crystal, symmetry, theory, result
BaCa2P2, P-3m1, r²SCAN, V/N 30.9 A^3/atom
Pt2PdSrO6, No. 65, r²SCAN, α_e 1.08; polaron binding energy E_pol (electron) 41 meV; electron polaron mass 3.5 mₑ; average longitudinal optical (LO) phonon energy 38 meV